Simulation summary

ordered Hf1.5Zr0.5Rh (P4/mmm) | DFT (r2SCAN) | colour CIELAB (L*) 81 | colour CIELAB (a*) -2 | colour CIELAB (b*) 13 | colour CIELAB (C*) 13
Li3NdY2Se6 (C2/m) | r²SCAN shifted to the HSE06 gap | refractive index at long wavelengths 2.46 | electronic permittivity 6.07 | refractive index at 589 nm 2.64 | birefringence at long wavelengths 0.101 | birefringence at 589 nm 0.136 | onset of direct absorption at 1 per μm 3.39 eV
Zr2SnO2(105) surface (I4/mmm) | DFT (r2SCAN) | work function 4.2 eV
NbIr3/SiGe(001) | r²SCAN with HSE06 band edges (remark: this method failed its lab check) | electron barrier 0.65 eV | hole barrier 0.39 eV
PbBi2F8 (C2/m) | DFT (r2SCAN) | electrons per atom (filled shells, Pb 6s) 1.9 | band centre from the valence band top (filled shells, Pb 6s) -4.87 eV | electrons per atom (filled shells, Pb 6p) 0.6 | band centre from the valence band top (filled shells, Pb 6p) -3.48 eV | electrons per atom (filled shells, Bi 6s) 1.9 | band centre from the valence band top (filled shells, Bi 6s) -7.13 eV
La4Co2Sn5 (C2/m) | DFT (r2SCAN) | density 7.13 g/cm³ | energy above competing phases 52 meV/atom | cohesive energy 4.43 eV/atom | states at Fermi level 0.34 per eV per atom
Sr2Ir3PtAs4 (P-4m2) | DFT (r2SCAN) | field gradient Vzz (Sr) 0.37 ×10²¹ V/m² | field gradient's asymmetry (Sr) 0.71 | quadrupole coupling size (Sr) 2.74 MHz | highest NQR line (Sr) 0.438 MHz
ordered Ga0.2Al0.8Sb (Imm2), antimony antisite on the aluminum site (SbAl), site 4d at 0 0.4 0.0, in the growth that favours it most | r²SCAN+rVV10 with HSE06 band edges | formation energy with Fermi level at valence band top (charge +2) 0.34 eV | formation energy with Fermi level at valence band top (charge +1) 0.78 eV | formation energy with Fermi level at valence band top (charge 0) 1.64 eV | formation energy with Fermi level at valence band top (charge -1) 3.15 eV | formation energy with Fermi level at valence band top (charge -2) 4.74 eV | formation energy with Fermi level at valence band top (charge -3) 6.97 eV